{"formula": "B4 In2 N3 P3", "sg": "No. 21", "xc": "r2SCAN meta-GGA", "formation energy [eV/atom]": -0.09}
{"formula": "Ca8RhAu2", "sg": "C2/m", "xc": "r2SCAN meta-GGA", "elastic constant (C46) [GPa]": 0.5}